Computed values

Sr2Sb2O2Se3 in C2/m, F on O's site, in the growth that favours it most / r2SCAN with HSE06 band edges (remark: By its imaginary polar vibration the perfect crystal would distort at 0 K, and these numbers are for the undistorted form) / E_form at the VBM (q = +1): 0.47 eV / E_form at the VBM (q = 0): 1.28 eV / E_form at the VBM (q = -1): 2.21 eV
BiInS₃ in Pnma, point defect N_S, Wyckoff 4c, x = 0.31, y = 0.25, z = 0.71, in the chemical potential limit that most favors the defect / r2SCAN+rVV10 with HSE06 band edges / E_form at the VBM (q = +3): -0.07 eV / E_form at the VBM (q = +2): 1.15 eV / E_form at the VBM (q = +1): 2.07 eV / E_form at the VBM (q = 0): 3.09 eV / E_form at the VBM (q = -1): 3.88 eV
LaAgOS in P4/nmm, Ag vacancy, in the growth that favours it most / r2SCAN with HSE06 band edges (remark: The perfect crystal gains by a distortion that a defect or a carrier set off in another calculation, so it is probably unstable at 0 K, and these numbers are for the undistorted form) / E_form at the VBM (q = 0): 0.88 eV / E_form at the VBM (q = -1): 0.90 eV
ZnSeO3 in Pnma, interstitial O, in the growth that favours it most / r2SCAN with HSE06 band edges (remark: further charges may be stable) / E_form at the VBM (q = 0): 2.69 eV / E_form at the VBM (q = -2): 8.23 eV
wurtzite-derived zinc silicon nitride, point defect Va_Si, growth conditions giving the lowest defect formation energy / r2SCAN with HSE06 band edges (remark: further charges may be stable) / E_form at the VBM (q = -4): 18.67 eV
Ba₂BiSbO₆ in R-3, point defect K_Ba, growth conditions giving the lowest defect formation energy / r2SCAN with HSE06 band edges / E_form at the VBM (q = 0): 0.85 eV / E_form at the VBM (q = -1): 0.86 eV
SrBe3O4 in P-62c, La on Sr's site, in the growth that favours it most / r2SCAN with HSE06 band edges (remark: further charges may be stable) / E_form at the VBM (q = +1): -3.84 eV
Sr₃Si₂As₄ in C2/c, point defect Sn_As, Wyckoff position 8f (0.25, 0.2, 0.28), at the chemical potential limit most favorable to the defect / r2SCAN+rVV10 with HSE06 band edges / E_form at the VBM (q = +2): 1.43 eV / E_form at the VBM (q = +1): 1.20 eV / E_form at the VBM (q = 0): 1.32 eV / E_form at the VBM (q = -1): 2.22 eV